{"compound": "monoclinic Na₃VSeS₃", "space_group": "#9", "method": "a learned potential, harmonic, on a structure that the potential relaxed and DFT didn't", "lowest Γ-point optical phonon frequency from a machine-learned potential (negative if imaginary) [cm⁻¹]": 29, "highest Γ-point phonon frequency without LO-TO splitting (machine-learning potential) [cm⁻¹]": 513, "lowest phonon frequency at cell-doubling wavevectors from a machine-learning potential (negative if imaginary) [cm⁻¹]": 30, "phonon ω_max (MLIP) [cm⁻¹]": 513, "upper edge divided by lower edge of the lowest-frequency gap in the phonon spectrum computed with a machine-learning force field (1 without a gap)": 1.45, "MLIP vibrational entropy S_vib at 298 K [J/(mol K)]": 273.6}
{"compound": "monoclinic Ba₂LaI₂Br₅", "space_group": "#11", "method": "a learned potential, harmonic, on a structure that the potential relaxed and DFT didn't", "lowest Γ-point optical phonon frequency from a machine-learned potential (negative if imaginary) [cm⁻¹]": 15, "highest Γ-point phonon frequency without LO-TO splitting (machine-learning potential) [cm⁻¹]": 171, "lowest phonon frequency at cell-doubling wavevectors from a machine-learning potential (negative if imaginary) [cm⁻¹]": 11, "phonon ω_max (MLIP) [cm⁻¹]": 180, "zero-point energy from a machine-learned potential [meV/atom]": 17.0, "MLIP vibrational entropy S_vib at 298 K [J/(mol K)]": 480}